We ran PBEsol+DMFT on BaMgCu2V2O8 (P-3) and found that its long-time d-shell moment in the paramagnet (maximum over sites) is 0.000 μB and its maximum equal-time d-shell moment is 1.498 μB.